PET-OMat-S (machine-learned potential) predicts that CsCl-type ScRh has a cell volume V (2 atoms) of 33.77 Å³.
DFT-r2SCAN gives Ni3InH (Pm-3m, cubic) a cell volume V (5 atoms) of 51.85 Å³.